Calculated properties

[MS2] Hg₃Se₂Br₂ in C2/m: unit cell volume (56 atoms) = 1675 Å³
[HSE06 hybrid DFT] DyGaO₃ in Pnma: unit cell volume = 218.6 Å³, number of atoms in the cell = 20
[r2SCAN meta-GGA] HfAlS in P4/nmm: unit cell volume = 107.0 Å³, number of atoms in the cell = 6
[r2SCAN meta-GGA] Ga₃AlO₆ in Pna2₁: conventional cell volume = 393.2 Å³, number of formula units Z = 4, volume per atom = 9.830 Å³
[HSE06 hybrid DFT] Ag2ZnSiO4 in I-4: unit cell volume = 209.4 Å³, number of atoms in the cell = 16
[r2SCAN meta-GGA] CsRb₂Au₃Sb₂ in R3̄m: unit cell volume (hexagonal axes) = 831.2 Å³, number of formula units Z = 3
[HISS] Nb4B7C in P-6m2: unit cell volume (Z = 1) = 113.6 Å³, volume per atom = 9.464 Å³
[r2SCAN meta-GGA] Ru₂PdPt in P2/m: conventional cell volume (Z = 2) = 114.5 Å³